Computed values

formula	space group	system	theory	remark	result
Na2LiBiBr6	R3	-	r2SCAN+rVV10	-	closest Li–Br contact distance 2.71 Å; closest Bi–Br contact distance 2.85 Å; closest Na–Br contact distance 2.90 Å
a-Ca0.8Ti0.2O1.2 on 4H-SiC	-	-	r2SCAN with hybrid band edges	a learned potential made the glass	hole injection barrier 2.749 eV
CoSi/SiGe (110) Schottky contact	-	-	r2SCAN with HSE06 band edges	-	n-type Schottky barrier height 0.77 eV; p-type Schottky barrier height 0.27 eV
BaAl2Cl8 (barium aluminum chloride)	P2/c	-	r2SCAN+rVV10	-	Ba-projected ⟨ωph⟩ 79 cm-1; Al-projected ⟨ωph⟩ 368 cm-1; Cl-projected ⟨ωph⟩ 165 cm-1
Ag2CdSnSe4	Aem2	-	SCAN+rVV10	doubtful: it includes the strain energy of another functional's geometry	ΔE relative to the I-42m configuration 68.94 meV per atom
Mn2PtGe (manganese platinum germanide)	P4/mmm	uniaxially strained by -3.6% along [100], zero transverse strain	PBEsol+DMFT	-	maximum long-time d-shell magnetic moment in the paramagnetic phase 3.393 μB; maximum equal-time d-shell moment 3.582 μB
Y-Ru-Al compound Y4RuAl	C2/c	-	r2SCAN	-	resistivity × MFP, worst axis 35.1 ×10⁻¹⁶ Ω m²
SmNbO4 (samarium niobium oxide)	C2/c	n-type conduction	r2SCAN with spin–orbit coupling	-	Seebeck coefficient (1e+18 cm⁻³ doping, 900 K) -794 μV K⁻¹; Seebeck coefficient (1e+19 cm⁻³ doping, 900 K) -596 μV K⁻¹; Seebeck coefficient (1e+20 cm⁻³ doping, 900 K) -398 μV K⁻¹; Seebeck coefficient (1e+21 cm⁻³ doping, 900 K) -205 μV K⁻¹